SnUSe<sub>3</sub> [P2<sub>1</sub>/m] by r2SCAN+rVV10 → magnetization 0.17 T
cristobalite-type GeO<sub>2</sub> [P4<sub>1</sub>2<sub>1</sub>2], -0.5% equibiaxial strain in (100) by rev-vdW-DF2 → total energy per atom referenced to zero strain 0.119 meV per atom, mean in-plane stress (negative in compression) -0.239 GPa
InPd<sub>7</sub>S<sub>2</sub> [I4/mmm] by DFT (r2SCAN) → reflectance (λ = 450 nm) 51 %, reflectance (λ = 550 nm) 54 %, reflectance (λ = 633 nm) 57 %, reflectance (λ = 650 nm) 58 %
Sr<sub>6</sub>Si<sub>2</sub>O (10-1) surface [P2<sub>1</sub>/c], top layer Sr, then Sr and Sr by DFT (r2SCAN) → perpendicular relaxation of the outermost strontium atoms away from the slab's central plane 0.01 Å
CdSr<sub>4</sub>Si<sub>7</sub> [P-6m2], spin-orbit: if heavy by anisotropic Eliashberg theory in r2SCAN → anisotropic Migdal–Eliashberg critical temperature T<sub>c</sub> (r²SCAN, SOC-corrected where applicable) 8.0 K
AuCs<sub>2</sub>H<sub>5</sub> [I4mm] by hybrid DFT (HSE06) → computed E<sub>gap</sub> 2.33 eV
Tl2Ca2US6 [C2/m] by r2SCAN+rVV10 → convex hull distance ΔE<sub>hull</sub> 60 meV per atom, E<sub>coh</sub> per atom 4.56 eV per atom, density 5.04 g/cm³, ΔE<sub>f</sub> with SOC -1.490 eV per atom
Al<sub>2</sub>SiO<sub>5</sub> [Cmcm], at the lattice parameters of Al<sub>2</sub>TiO<sub>5</sub> by DFT (r2SCAN) → static dielectric constant 24.5 [experimental value: unstrained Al2SiO5 (sillimanite, Pnma): static permittivity = 9.3]
NbMoO4 [I-4m2], (100) surface, 4.0 Å film by PBEsol+DMFT → largest paramagnetic-state d-shell local moment at long times 0.799 Bohr magnetons, max. instantaneous d moment 1.722 Bohr magnetons, quasiparticle mass renormalisation 1.780
Ga<sub>5</sub>PAs<sub>4</sub> [I-4m2], +0.8% equibiaxial strain in (001) by PET-MAD-S 1.6 (machine-learned potential) → lowest zone-centre optic mode frequency (negative when imaginary) 63.13 cm^-1
Al<sub>2</sub>CS [P-4m2], Al vacancy, in the growth regime where the defect forms most readily by r2SCAN with HSE06 band edges (remark: further charges may be stable) → formation energy (E<sub>F</sub> = E<sub>g</sub>/2) 4.14 eV
InRb<sub>3</sub>P<sub>2</sub> [P-1] by r2SCAN+rVV10 → rigidity modulus 9.0 GPa, E-modulus 23.2 GPa, lateral contraction ratio ν 0.29, density 3.50 g/cm³, bulk modulus 18.0 GPa, elastic anisotropy index Aᵁ 0.49
Mg4In2Sn3 [P-1], 119Sn Mössbauer spectrum by DFT (r2SCAN) → average isomer shift relative to CaSnO<sub>3</sub> or SnO<sub>2</sub> 2.53 mm/s
Tl3NpSb3Se8 [R-3m] by r2SCAN+rVV10 shifted to the HSE06 gap → computed absorption threshold measured from the band-gap energy 0.54 eV, photon energy hν at the 10 per micron onset of direct absorption 1.72 eV, direct contribution to the absorption coefficient at 589 nm 20 per μm, theoretical maximum power conversion efficiency of a 0.5 μm thick solar cell from direct absorption 11.2 %
CaCoIrAs2 [I-4m2] by DFT (r2SCAN) → Co 3d electron count per atom (filled states) 7.9, cobalt 3d band centre (filled states only, Fermi level at zero) -2.23 eV, Ir 5d electron count per atom (filled states) 8.1, iridium 5d band centre (filled states only, Fermi level at zero) -3.49 eV, As 4s electron count per atom (filled states) 1.7, arsenic 4s band centre (filled states only, Fermi level at zero) -12.39 eV
B<sub>2</sub>O<sub>3</sub>(01-11) [P3<sub>1</sub>21] with a NbN(100) [Fm-3m] overlayer by r2SCAN+rVV10 → shortest film–substrate distance 2.06 Å, interface dipole Δ -0.682 eV
In<sub>3</sub>RhCa<sub>3</sub>Ge<sub>2</sub> [P-62m] by DFT (r2SCAN) → EFG tensor eigenvalue V<sub>zz</sub> for Ca 0.61 ×10²¹ V/m², EFG asymmetry parameter η at the Ca site 0.96, Ca quadrupolar coupling constant C<sub>Q</sub> (absolute value) 0.600 MHz, highest Ca NQR frequency 0.116 MHz, EFG tensor eigenvalue V<sub>zz</sub> for Rh 4.43 ×10²¹ V/m², EFG asymmetry parameter η at the Rh site 0.00
Ag<sub>2</sub>Mg<sub>3</sub>Y<sub>3</sub> [P-62m] by DFT (r2SCAN) → EFG tensor eigenvalue V<sub>zz</sub> for Y 5.10 ×10²¹ V/m², EFG asymmetry parameter η at the Y site 0.58, EFG tensor eigenvalue V<sub>zz</sub> for Mg -1.22 ×10²¹ V/m², EFG asymmetry parameter η at the Mg site 0.69, Mg quadrupolar coupling constant C<sub>Q</sub> (absolute value) 5.86 MHz, highest Mg NQR frequency 1.63 MHz
La3Ni4P4O2 [I4/mmm] by DFT (r2SCAN) → computed E<sub>gap</sub> 0.00 eV [experimental value: band gap = 0 eV (a metal, no gap)]
In<sub>3</sub>CuPd<sub>2</sub>La<sub>3</sub> [P-62m] by DFT (r2SCAN) → mean atomic volume 23.9 Å^3/atom
Ni<sub>3</sub>W [Pmmn] by DFT (r2SCAN) → average W Bader charge 0.85 e, average Ni Bader charge -0.28 e
hexagonal La<sub>2</sub>O<sub>2</sub>S by derived from HSE06, and from the study of self-trapping (r2SCAN, with the carrier's self-interaction removed), with any spin-orbit correction → computed energy gap, corrected for any spin-orbit coupling, minus the depth of the self-trapped hole (STH) state measured from the VBM 3.37 eV
BiHgAs [R3m] by hybrid DFT (HSE06) (remark: doubtful: it includes the strain energy of another functional's geometry) → ΔH<sub>f</sub> 0.09 eV per atom
ZnPt<sub>4</sub>La [F-43m] by DFT (r2SCAN) → CIE L* 78, CIELAB a* 0.00, b* coordinate in CIELAB colour space -3, C* 3
Al<sub>3</sub>La<sub>9</sub>O<sub>2</sub> [P-3m1] by DFT (r2SCAN) → unscreened plasma frequency 2.86 eV, Fermi velocity v<sub>F</sub> (rms) 3.71 ×10⁵ m/s, product of electrical resistivity ρ and carrier mean free path λ 23.4 ×10⁻¹⁶ Ω m², plasma frequency along the direction where it is lowest 2.75 eV, maximum plasma frequency 3.08 eV, ρ × λ (best axis) 19.9 ×10⁻¹⁶ Ω m²
GaCd<sub>2</sub>LiTe<sub>4</sub> [I-42m], at 3 GPa by DFT-PBEsol → lowest zone-centre optic mode frequency (negative when imaginary) 29.31 cm^-1, mean electronic dielectric constant ε<sub>∞</sub> 8.113, mean long-wavelength refractive index 2.848
C<sub>10</sub>H<sub>10</sub>F<sub>2</sub>N<sub>6</sub>O<sub>6</sub> [P2<sub>1</sub>/c] by r2SCAN+rVV10 → average C Bader charge 1.22 e, average H Bader charge 0.48 e, average O Bader charge -1.26 e, average N Bader charge -1.34 e, average F Bader charge -0.68 e
La<sub>6</sub>Sb<sub>2</sub>PSe<sub>3</sub> [C2/m] by r2SCAN+rVV10 → width of the hyperbolic region 0.00 eV, avg. Im ε<sub>inter</sub> for λ from 800 to 2500 nm 4.0
Zn<sub>3</sub>SeTe<sub>2</sub> [Cc] by SevenNet-0+D3(BJ) (machine-learned potential) → ΔH<sub>f</sub> -0.48 eV per atom
Mg30CoAlO32 [P4/mmm] by r2SCAN+U → splitting between the top valence band and the next same-spin band 0.16 eV, energy separation between the spin-up and spin-down valence-band maxima 0.70 eV
C<sub>14</sub>H<sub>13</sub>BN<sub>6</sub>ORuS [P-1] by r2SCAN+rVV10 → effective mass of holes in a direction inclined at 18° to [1−10] 23 mₑ
C<sub>24</sub>H<sub>24</sub>FeN<sub>6</sub>O<sub>2</sub>Se<sub>2</sub> [P-1] by r2SCAN+rVV10 → effective mass of holes at 10° to the ac-plane normal 8.6 mₑ, effective mass of holes in a direction inclined at 14° to [101] 27 mₑ